Simulation summary

r²SCAN gives tetragonal Mo$_5$GeB$_2$ in I4/mcm a conventional cell volume of 411.2 Å³ and a number of formula units Z of 4.
r2SCAN+U gives orthorhombic CdMn$_2$Cl$_6$ in Pnnm a unit-cell volume (18 atoms) of 421.9 Å³ and a volume per atom of 23.44 Å³.
PET-OMat-S (machine-learned potential) predicts that tetragonal ordered Cs$_{0.25}$K$_{0.25}$Rb$_{0.5}$LiTe in I4mm has a unit cell volume of 797.0 Å³ and a number of atoms in the cell of 24.
r²SCAN gives monoclinic Ni$_3$Pd$_2$Pt$_3$ in C2/m a cell volume V (16 atoms) of 220.6 Å³ and a volume per atom of 13.79 Å³.
r2SCAN+rVV10 gives C15 RbBi$_2$ a conventional cell volume (Z = 8) of 872.2 Å³ and a volume per atom of 36.34 Å³.
LDA gives rock-salt YAs in Fm$\bar{3}$m a unit cell volume (Z = 4) of 185.6 Å³.
r2SCAN+rVV10+SOC gives Hf4NbVC6 in C2/m a volume of the conventional unit cell of 278.1 Å³, a number of atoms in the cell of 24 and a volume per atom of 11.59 Å³.
r2SCAN+rVV10 predicts that trigonal HgGa$_2$Te$_2$ in P$\bar{3}$m1 has a unit cell volume of 157.6 Å³ and a number of formula units Z of 1.
optB88-vdW gives orthorhombic AlIn$_3$Sb$_2$Bi$_2$ in Fmm2 a unit cell volume of 979.7 Å³ and a number of formula units Z of 4.
rev-vdW-DF2 predicts that trigonal Hf$_4$TeSe$_6$S in P3m1 has a cell volume of 310.1 Å³ and a number of formula units Z of 1.
r2SCAN+SOC predicts that Sc2Si in Cmcm has a unit-cell volume (Z = 4) of 246.4 Å³.
MACE-MPA-0 (machine-learned potential) predicts that monoclinic YLu$_3$O$_8$ in Cm has a conventional cell volume of 299.4 Å³ and a number of atoms in the cell of 24.
r2SCAN+rVV10 gives Mn3AgAsTe2 in Imm2 a volume of the conventional unit cell (14 atoms) of 341.7 Å³ and a volume per atom of 24.41 Å³.
PBE predicts that rock-salt CaSe in Fm-3m has a unit cell volume of 211.5 Å³ and a number of atoms in the cell of 8.
r2SCAN+U+rVV10 gives triclinic KBaCo$_2$Br$_8$ in P$\bar{1}$ a volume of the conventional unit cell of 379.6 Å³ and a number of atoms in the cell of 12.
r²SCAN gives Mg2MnRuGe2 in P4/nmm a conventional cell volume of 210.1 Å³ and a number of formula units Z of 2.